DFT results

According to DFT-r2SCAN, Mn2ErSi2 (I4/mmm) has an energy above the convex hull of 0.0 meV per atom, a DOS at E_F of 0.37 per eV per atom, an unenhanced Sommerfeld coefficient γ of 4.40 mJ/(mol K²), a mass density of 7.14 g/cm³ and a net magnetic moment excluding 4f moments of 0.00 μB per formula unit.
At the DFT-r2SCAN level, RhAlPtO6 (P-31c) shows an energy above the convex hull of 81 meV per atom, a cohesive energy of 4.90 eV atom⁻¹, a DOS at E_F of 0.21 per eV per atom, an unenhanced Sommerfeld coefficient γ of 4.41 mJ/(mol K²), a mass density of 7.91 g/cm³ and a heat of formation with spin-orbit effects included of -1.379 eV atom⁻¹.
At the DFT-r2SCAN level, Mo3InS3 (P6_3/m) shows an energy above the convex hull of 27 meV per atom, a cohesive energy of 4.63 eV atom⁻¹, a DOS at E_F of 0.009 per eV per atom, an unenhanced Sommerfeld coefficient γ of 0.14 mJ/(mol K²) and a mass density of 5.69 g/cm³.
At the DFT-r2SCAN level, Sn2Pt9Nb (P4/mmm) shows an energy above the convex hull of 20 meV per atom, a cohesive energy of 5.82 eV atom⁻¹, a DOS at E_F of 0.40 per eV per atom, an unenhanced Sommerfeld coefficient γ of 11.3 mJ/(mol K²), a mass density of 17.89 g/cm³ and a heat of formation with spin-orbit effects included of -0.450 eV atom⁻¹.
According to DFT-r2SCAN, AuPtSb4 (P2_1/c) has an energy above the convex hull of 13 meV per atom, a cohesive energy of 3.50 eV atom⁻¹, a DOS at E_F of 0.42 per eV per atom, an unenhanced Sommerfeld coefficient γ of 5.88 mJ/(mol K²), a mass density of 10.06 g/cm³ and a heat of formation with spin-orbit effects included of -0.280 eV atom⁻¹.
At the DFT-r2SCAN level, Pd2Ag5Al (Pbam) shows an energy above the convex hull of 100 meV per atom, a cohesive energy of 3.48 eV atom⁻¹, a DOS at E_F of 0.30 per eV per atom, an unenhanced Sommerfeld coefficient γ of 5.68 mJ/(mol K²) and a mass density of 9.95 g/cm³.
At the DFT-r2SCAN level, Zn3Au2Sc2 (C2/m) shows an energy above the convex hull of 17 meV per atom, a cohesive energy of 3.33 eV atom⁻¹, a DOS at E_F of 0.50 per eV per atom, an unenhanced Sommerfeld coefficient γ of 8.26 mJ/(mol K²), a mass density of 9.19 g/cm³ and a heat of formation with spin-orbit effects included of -0.595 eV atom⁻¹.
According to DFT-r2SCAN, In2Co (P4/mmm) has an energy above the convex hull of 53 meV per atom, a cohesive energy of 3.13 eV atom⁻¹, a DOS at E_F of 0.83 per eV per atom, an unenhanced Sommerfeld coefficient γ of 5.85 mJ/(mol K²) and a mass density of 8.18 g/cm³. Experimentally, In2Co (CuMg2 type, Fddd) has a density of 8.68 g/cm³.
At the DFT-r2SCAN level, Ga2Co3V3 (Pn-3m) shows an energy above the convex hull of 51 meV per atom, a cohesive energy of 4.49 eV atom⁻¹, a DOS at E_F of 0.52 per eV per atom, an unenhanced Sommerfeld coefficient γ of 9.76 mJ/(mol K²) and a mass density of 8.08 g/cm³.
According to DFT-r2SCAN, Cu3Pd6Mn (P2_1/m) has an energy above the convex hull of 25 meV per atom, a cohesive energy of 4.15 eV atom⁻¹, a DOS at E_F of 0.59 per eV per atom, an unenhanced Sommerfeld coefficient γ of 13.9 mJ/(mol K²) and a mass density of 10.54 g/cm³.
At the DFT-r2SCAN level, Pd2UP2 (P-3m1) shows an energy above the convex hull of 0.0 meV per atom, a cohesive energy of 4.98 eV atom⁻¹, a DOS at E_F of 0.60 per eV per atom, an unenhanced Sommerfeld coefficient γ of 7.10 mJ/(mol K²), a mass density of 9.55 g/cm³ and a heat of formation with spin-orbit effects included of -0.891 eV atom⁻¹.
At the r2SCAN+rVV10 level, Y5Sb4Te (I4/m) shows an energy above the convex hull of 0.0 meV per atom, a cohesive energy of 5.02 eV atom⁻¹, a DOS at E_F of 0.21 per eV per atom, an unenhanced Sommerfeld coefficient γ of 5.1 mJ/(mol K²), a mass density of 5.98 g/cm³ and a heat of formation with spin-orbit effects included of -1.477 eV atom⁻¹.
According to DFT-r2SCAN, Zn4RuY5 (P4/mmm) has an energy above the convex hull of 14 meV per atom, a cohesive energy of 3.67 eV atom⁻¹, a DOS at E_F of 0.78 per eV per atom, an unenhanced Sommerfeld coefficient γ of 18.3 mJ/(mol K²) and a mass density of 6.08 g/cm³.
At the DFT-r2SCAN level, IrMn3La2Si4 (P-4m2) shows an energy above the convex hull of 8 meV per atom, a cohesive energy of 5.09 eV atom⁻¹, a DOS at E_F of 0.41 per eV per atom, an unenhanced Sommerfeld coefficient γ of 9.7 mJ/(mol K²), a mass density of 6.82 g/cm³ and a heat of formation with spin-orbit effects included of -0.756 eV atom⁻¹.
According to r2SCAN+rVV10, La4GeS3 (I4/mmm) has an energy above the convex hull of 0.0 meV per atom, a cohesive energy of 5.92 eV atom⁻¹, a DOS at E_F of 0.37 per eV per atom, an unenhanced Sommerfeld coefficient γ of 7.04 mJ/(mol K²) and a mass density of 5.64 g/cm³.
At the DFT-r2SCAN level, Sn3Fe2Ti3 (P-62m) shows an energy above the convex hull of 95 meV per atom, a cohesive energy of 4.33 eV atom⁻¹, a DOS at E_F of 0.35 per eV per atom, an unenhanced Sommerfeld coefficient γ of 6.56 mJ/(mol K²), a mass density of 7.39 g/cm³ and a heat of formation with spin-orbit effects included of -0.180 eV atom⁻¹.
At the DFT-r2SCAN level, Pd3La2Si3 (Pmmn) shows an energy above the convex hull of 0.0 meV per atom, a cohesive energy of 5.25 eV atom⁻¹, a DOS at E_F of 0.57 per eV per atom, an unenhanced Sommerfeld coefficient γ of 10.80 mJ/(mol K²) and a mass density of 7.14 g/cm³.
At the DFT-r2SCAN level, Rh6CrW (P-6m2) shows an energy above the convex hull of 9 meV per atom, a cohesive energy of 5.72 eV atom⁻¹, a DOS at E_F of 0.85 per eV per atom, an unenhanced Sommerfeld coefficient γ of 16.08 mJ/(mol K²), a mass density of 12.82 g/cm³ and a heat of formation with spin-orbit effects included of -0.204 eV atom⁻¹.
At the DFT-r2SCAN level, AlPd5Y3 (Imma) shows an energy above the convex hull of 2 meV per atom, a cohesive energy of 4.99 eV atom⁻¹, a DOS at E_F of 0.54 per eV per atom, an unenhanced Sommerfeld coefficient γ of 11.43 mJ/(mol K²) and a mass density of 7.89 g/cm³.
According to r2SCAN+rVV10, SnLa3Te2 (C2/c) has an energy above the convex hull of 0.0 meV per atom, a cohesive energy of 5.13 eV atom⁻¹, a DOS at E_F of 0.37 per eV per atom, an unenhanced Sommerfeld coefficient γ of 5.28 mJ/(mol K²), a mass density of 6.34 g/cm³ and a heat of formation with spin-orbit effects included of -1.604 eV atom⁻¹.
According to DFT-r2SCAN, Ti8In4CN3 (P-3m1) has an energy above the convex hull of 0.0 meV per atom, a cohesive energy of 5.42 eV atom⁻¹, a DOS at E_F of 0.54 per eV per atom, an unenhanced Sommerfeld coefficient γ of 20.3 mJ/(mol K²) and a mass density of 6.41 g/cm³.
At the DFT-r2SCAN level, CuRhS2O8 (C2/m) shows an energy above the convex hull of 40 meV per atom, a cohesive energy of 4.30 eV atom⁻¹, a DOS at E_F of 0.09 per eV per atom, an unenhanced Sommerfeld coefficient γ of 2.4 mJ/(mol K²) and a mass density of 4.31 g/cm³.
According to DFT-r2SCAN, Pt9SrBa2 (R-3m) has an energy above the convex hull of 26 meV per atom, a cohesive energy of 5.46 eV atom⁻¹, a DOS at E_F of 0.58 per eV per atom, an unenhanced Sommerfeld coefficient γ of 16.3 mJ/(mol K²), a mass density of 14.64 g/cm³ and a heat of formation with spin-orbit effects included of -0.676 eV atom⁻¹.
At the DFT-r2SCAN level, Cu3Ca2Si (R-3m) shows an energy above the convex hull of 94 meV per atom, a cohesive energy of 3.63 eV atom⁻¹, a DOS at E_F of 0.41 per eV per atom, an unenhanced Sommerfeld coefficient γ of 5.76 mJ/(mol K²) and a mass density of 4.87 g/cm³.